Simulation summary

Q: What does r2SCAN+rVV10 give for AgBr2Cl5 (P1)?
A: The layer spacing in the crystal is 5.45 Å and the shortest contact between layers is 3.08 Å.